DFT results

According to MS0, PbWO3 [Pm-3m] has a unit-cell volume of 64.32 Å³ and a number of atoms in the cell of 5.
According to PET-OMat-S (machine-learned potential), ordered Ga0.5In0.5As0.5Sb0.5 [P3m1, #156] has a cell volume V of 119.4 Å³ and a number of atoms in the cell of 4.
At the HSE level, AlBN2 [Pmc21] shows a conventional cell volume (8 atoms) of 63.84 Å³.
At the GGA-PBEsol level, CrSi2 [Fddd, #70] shows a unit-cell volume (24 atoms) of 279.5 Å³.
According to r²SCAN, GaHf2Si2 [Immm, #71] has a unit cell volume of 166.8 Å³ and a number of atoms in the cell of 10.
According to SevenNet-l3i5 (machine-learned potential), Ag4SiGeSe5S [Cm, #8] has a unit cell volume of 612.2 Å³ and a number of formula units Z of 2.
At the GGA-PBEsol level, WTiAs2 [Imm2, #44] shows a conventional cell volume of 128.6 Å³ and a number of atoms in the cell of 8.
At the r²SCAN+U level, CaNiTi(PO4)3 [R3c] shows a conventional cell volume (hexagonal axes) of 1363 Å³ and a number of formula units Z of 6.